First-principles data

EuNi2Si2 in I4/mmm by r2SCAN meta-GGA => interband imaginary permittivity ε″ at 3 eV 8.8, interband imaginary permittivity ε″ at 5 eV 7.4